Mg2Fe3Ni9P7 (#174) by r²SCAN → volume of the conventional unit cell (Z = 1) 249.5 Å³, volume per atom 11.88 Å³
Na4CoO4 (#114) by r²SCAN → volume of the conventional unit cell (Z = 2) 230.9 Å³
AlSb (#58) by r2SCAN+rVV10 → volume of the conventional unit cell 237.9 Å³, number of formula units Z 4
FeCoNi2B2 (#42) by PBEsol → volume of the conventional unit cell 204.1 Å³, number of atoms in the cell 24, volume per atom 8.503 Å³
Sr2HCl2F (#115) by r²SCAN → volume of the conventional unit cell (6 atoms) 118.0 Å³, volume per atom 19.67 Å³
Mg2Cr3AlO8 (C2/m) by PBE+U → volume of the conventional unit cell (28 atoms) 296.0 Å³
GaAl2As3 (#156) by SevenNet-0 (machine-learned potential) → volume of the conventional unit cell 141.6 Å³, number of formula units Z 1
Hf2PdNi3Al2 (#156) by r²SCAN → volume of the conventional unit cell (8 atoms) 118.6 Å³, volume per atom 14.83 Å³
Ti4MoIr3 (#139) by PET-OMat-S (machine-learned potential) → volume of the conventional unit cell (16 atoms) 242.4 Å³
Tl2ReTcS4 (#148) by r2SCAN+rVV10 → volume of the conventional unit cell (hexagonal axes, 144 atoms) 3273 Å³
Cs2Ag2TiTe4 (P2) by PBEsol → volume of the conventional unit cell 310.5 Å³, number of formula units Z 1
(H3O)Cl·H2O (#6) by optB86b-vdW → volume of the conventional unit cell (Z = 1) 85.04 Å³, volume per atom 10.63 Å³
In2NP (#187) by optB88-vdW → volume of the conventional unit cell (4 atoms) 102.9 Å³, volume per atom 25.72 Å³
InGaAl2O6 (#146) by LDA → volume of the conventional unit cell (hexagonal axes) 283.3 Å³, number of formula units Z 3
BaTiAs2O8 (C2/m) by MACE-MPA-0 (machine-learned potential) → volume of the conventional unit cell (Z = 2) 376.2 Å³, volume per atom 15.68 Å³
NiS4 (#10) by r2SCAN+rVV10 → volume of the conventional unit cell 87.00 Å³, number of formula units Z 1, volume per atom 17.40 Å³
Pb2HgF6 (#64) by r²SCAN → volume of the conventional unit cell (36 atoms) 557.3 Å³, volume per atom 15.48 Å³
RbAs (#14) by r2SCAN+rVV10 → volume of the conventional unit cell (16 atoms) 534.4 Å³, volume per atom 33.40 Å³
Zr4Pt7Zn5 (#215) by r2SCAN+rVV10 → volume of the conventional unit cell 261.6 Å³, number of formula units Z 1
Sn5Te6 (#12) by r²SCAN → volume of the conventional unit cell (22 atoms) 725.6 Å³, volume per atom 32.98 Å³
inverse Heusler Fe2CoGa by revTPSS → volume of the conventional unit cell (16 atoms) 179.7 Å³
CsNaVF2Br4 (#119) by PBEsol → volume of the conventional unit cell (Z = 2) 509.8 Å³, volume per atom 28.32 Å³
B4P2NSb (#156) by GFN1-xTB (tight binding) → volume of the conventional unit cell 94.53 Å³, number of formula units Z 1
LiMgNiPb (#216) by MACE-MPA-0 (machine-learned potential) → volume of the conventional unit cell (16 atoms) 266.3 Å³
Cr5Ge3 (#140) by PBEsol → volume of the conventional unit cell 392.9 Å³, number of formula units Z 4
GaHfN (Pmn21) by r²SCAN → volume of the conventional unit cell 1025 Å³, number of formula units Z 24
LiIr (#187) by PBEsol → volume of the conventional unit cell 26.50 Å³, number of atoms in the cell 2, volume per atom 13.25 Å³
CaMgScWO6 (#8) by PBEsol → volume of the conventional unit cell (Z = 2) 229.3 Å³
γ′-Ni3Al (#221) by revPBE+D3 → volume of the conventional unit cell (Z = 1) 43.08 Å³
rhombohedral Bi2Se3 by r2SCAN+rVV10 → volume of the conventional unit cell (hexagonal axes, Z = 3) 436.5 Å³
CsNi3O6 (#148) by r²SCAN → volume of the conventional unit cell (hexagonal axes, Z = 3) 435.9 Å³, volume per atom 14.53 Å³
antifluorite K2O by AM05 → volume of the conventional unit cell (12 atoms) 261.4 Å³, volume per atom 21.78 Å³